{"compound": "ZnAg3", "space_group": "Pm-3m, cubic", "method": "WC", "volume of the conventional unit cell [Å³]": 64.36, "number of atoms in the cell": 4, "volume per atom [Å³]": 16.09}